| Crystal | Space group | Method | Result |
|---|---|---|---|
| Sr2Bi2O4BrCl | Amm2, #38 | PET-MAD-S 1.6 (machine-learned potential) | unit cell volume (20 atoms) 414.8 Å³ |
| Zr3Pd4Sb2As2 | I-42m, #121 | PBEsol | unit cell volume (22 atoms) 464.7 Å³ |
| cubic Ag2O | - | LDA | unit cell volume (Z = 2) 99.49 Å³ |
| CaInB3O7 | Cmm2 | r²SCAN | unit cell volume (48 atoms) 432.0 Å³ |
| HfZrPtTeS5 | Cm, #8 | r2SCAN+rVV10 | unit cell volume (18 atoms) 419.2 Å³; volume per atom 23.29 Å³ |
| Mg2HfSbO6 | R3, #146 | PBEsol | unit cell volume (hexagonal axes) 345.9 Å³; number of atoms in the cell 30; volume per atom 11.53 Å³ |
| CoNiSi4 | R-3m, #166 | rev-vdW-DF2 | unit cell volume (hexagonal axes) 232.2 Å³; number of atoms in the cell 18; volume per atom 12.90 Å³ |
| Mg2ZnN2 | I4/mmm, #139 | SevenNet-l3i5+D3(BJ) (machine-learned potential) | unit cell volume (10 atoms) 118.5 Å³ |
| ZrTa5C6 | C2/m, #12 | PBE | unit cell volume (24 atoms) 275.5 Å³ |
| InGa3P3Sb | R3m, #160 | SevenNet-0 (machine-learned potential) | unit cell volume (hexagonal axes) 579.7 Å³; number of formula units Z 3 |
| Zr2FeRh | P4/mmm, #123 | MACE-MPA-0 (machine-learned potential) | unit cell volume (Z = 1) 67.63 Å³ |
| BaPt | Cmcm, #63 | r2SCAN+rVV10 | unit cell volume 231.0 Å³; number of formula units Z 4 |
| BaCd2PtSi | I4mm, #107 | r²SCAN | unit cell volume (Z = 2) 237.5 Å³; volume per atom 23.75 Å³ |
| PdNiB | Pmn21, #31 | PBEsol | unit cell volume 65.97 Å³; number of atoms in the cell 6 |
| Ga3B4P7 | I-4m2, #119 | HSE06 | unit cell volume 420.0 Å³; number of atoms in the cell 28 |
| GdI3O9 | P21/c, #14 | CHGNet 0.3.0 (machine-learned potential) | unit cell volume 828.6 Å³; number of atoms in the cell 52 |
| HfVPd6 | P4/mmm, #123 | r²SCAN | unit cell volume 121.8 Å³; number of formula units Z 1 |
| BaFe2Si2O8 | P-3, #147 | r2SCAN+U | unit cell volume (Z = 1) 203.1 Å³; volume per atom 15.62 Å³ |
| InGa4AsPSb3 | P1 | r²SCAN | unit cell volume (10 atoms) 267.7 Å³ |
| Li4FeO5 | P-1, #2 | r2SCAN+U | unit cell volume (Z = 2) 166.0 Å³ |
| LaBi3Fe4O12 | Pm, #6 | PBE+U | unit cell volume (Z = 1) 247.4 Å³ |
| Bi | C2/m, #12 | r2SCAN+rVV10 | unit cell volume 132.8 Å³; number of atoms in the cell 4 |
| CsRbCd2P2 | P4mm, #99 | LDA | unit cell volume 159.3 Å³; number of formula units Z 1 |
| CrAlF6 | R-3, #148 | PBEsol | unit cell volume (hexagonal axes, 24 atoms) 273.4 Å³ |